[r2SCAN+rVV10] Mn5Te8 (No. 164): electronic DOS at the Fermi energy = 0.37 per eV per atom
[HSE] MgSiTaON glass (17.6 at.% Mg, 15.6 at.% Si, 5.9 at.% Ta, 56.1 at.% O and 4.9 at.% N) (remark: a learned potential made the glass): theoretical E_gap (incl. tail states) = 4.652 eV
[SevenNet-0 (machine-learned potential)] SnGeS4 (No. 65): formation energy = -0.1 eV atom⁻¹
[r²SCAN] Sc6PdGa3 (No. 11): theoretical band gap = 0.0 eV
[r2SCAN+U+rVV10] Mn23V2O50 (No. 12): compression modulus = 76 GPa
[r2SCAN+rVV10] Sc3SnTe2 (No. 12): Fermi-level DOS including spin-orbit effects = 0.38 per eV per atom
[rSCAN] In3AlO6 (Cmc21) (remark: doubtful: it includes the strain energy of another functional's geometry): formation energy = -2.2 eV atom⁻¹
[r²SCAN] ScIr2Al (No. 123): distance between the nearest iridium and aluminum atoms = 2.63 Å, distance between the nearest scandium and iridium atoms = 2.75 Å
[r2SCAN+rVV10] Ba5Sb2OS (No. 123): number of 2p electrons per oxygen atom in filled states = 5.3, centre of gravity of the occupied O 2p states with respect to the top of the valence band = -2.88 eV, number of 3p electrons per sulfur atom in filled states = 5.4, centre of gravity of the occupied S 3p states with respect to the top of the valence band = -2.37 eV
[GGA-PBEsol] InAlTe2 (Cc): polycrystalline shear modulus in the Voigt-Reuss-Hill approximation = 15.42 GPa, VRH-averaged elastic modulus E = 37.81 GPa, Hill-averaged Poisson ratio = 0.226, aggregate compressional wave velocity VP = 2.811 km s⁻¹, S-wave velocity of the polycrystalline material = 1.673 km s⁻¹
[r²SCAN] Y3GaS6 (No. 36): E_hull = 0.0 meV/atom, atomisation energy per atom = 5.31 eV atom⁻¹, ρ_calc = 3.83 g/cm3
[a photodiode's simulation (drift-diffusion, with HSE06's gap and carriers and r2SCAN's spectrum)] BaMgBiH (No. 129), wavelength: 980, thickness: 1000, diameter: 20, bias: 1, gap: HSE06, bands: hse06: photodiode f_3dB = 4.52 GHz, photodiode quantum efficiency (QE) at 980 nm = 68 %, bandwidth-efficiency product (BEP) = 3.09 GHz, photocurrent density at saturation = 746.3 A/cm²
[r2SCAN+SOC] MnFePt2Ni8 (No. 12): average DOS within approximately ±0.4 eV of the Fermi level = 0.793 states/eV per atom, maximum local spin moment = 3.781 μ_B, maximum absolute site-resolved orbital moment m_orb = 0.071 μ_B
[r2SCAN+rVV10] TiTa2Te6 (No. 12): number of 5p electrons per tellurium atom in filled states = 4.3, barycentre of the filled part of the Te 5p band referenced to the Fermi energy = -3.10 eV
[r²SCAN] Heusler Ir2MnAl (No. 225): largest local moment = 3.77 μ_B, volume magnetization μ0M = 0.00 T, absolute spin polarisation at the Fermi level = 0.00 %, ferromagnetic stabilization energy relative to the lowest competing magnetic order = -31 meV per magnetic atom
[r2SCAN+rVV10] Zn2CrS4 (No. 31): V/N = 18 Å^3/atom
[r²SCAN] NaCl-type ScAs: G-modulus = 61.3 GPa, Young's modulus (Y) = 151 GPa, negative ratio of transverse to axial strain = 0.23, ρ_calc = 4.85 g/cm3, bulk modulus of elasticity = 92.2 GPa, universal anisotropy index (5G_V/GR + KV/KR − 6) = 0.36
[r2SCAN+U+rVV10] KMn2VCl8 (C2/m): average electron effective mass = 18.00 mₑ
[r²SCAN] Sr3Pt3Zn8 (No. 71): ρλ along the worst axis = 23.9 ×10⁻¹⁶ Ω m²
[r2SCAN+U] Na3Li2PuO6 (No. 12): volume magnetization μ0M = 0.086 T
[GGA-PBEsol] Ti2Co7 (Fmmm), (001) surface, 5.8 Å film (remark: doubtful): average DOS within approximately ±0.2 eV of the Fermi level = 1.323 states/eV per atom, spin polarisation near the Fermi level = -56.20 %, maximum local spin moment = 1.580 μ_B
[r²SCAN] TiAgZn2 (No. 225): electronic DOS at the Fermi energy = 0.39 per eV per atom
[r²SCAN] Pd4Si (Cmmm), (131) surface: vacuum work function = 5.0 eV
[r²SCAN] TbScGe (No. 139): mean ε2 over 800–2500 nm (interband only, no Drude term) = 15
[r2SCAN+rVV10] C11H12NO5P (No. 4): EFG tensor eigenvalue Vzz for P = -16.8 ×10²¹ V/m², asymmetry parameter η of the P EFG tensor = 0.03, EFG tensor eigenvalue Vzz for N = -10.1 ×10²¹ V/m², asymmetry parameter η of the N EFG tensor = 0.39, magnitude of the N quadrupole coupling constant = 5.00 MHz, highest N NQR frequency = 4.24 MHz
[DD-RSH-CAM] Ba3As2P4O16 (C2/c), interstitial H (remark: further charges may be stable): transition level (-1/+1) above Ev = 5.00 eV, transition level (-1/+1) below Ec = 3.39 eV
[HSE] InGa2N3 (No. 156): theoretical smallest valence-to-conduction band gap at the same k-point = 1.668 eV
[r²SCAN] PrNi2Ge2 (No. 139): electronic DOS at the Fermi energy = 0.68 per eV per atom
[LDA] Mg14AlBi (No. 187): V/N = 22 Å^3/atom
[r2SCAN+rVV10] SrZnSbI (R-3m): Fermi-level DOS including spin-orbit effects = 0.004 per eV per atom
[CCSD(T) embedded in RPA+] BN, Ga migration by the interstitial mechanism, zinc-blende, charge +1 (remark: this method missed its lab check): energy barrier for migration in three dimensions = 5.56 eV
[r²SCAN] Sc6PTe3Se2 (C2/m), (010) surface, ending in TeSe over 2 Sc: vacuum work function = 3.2 eV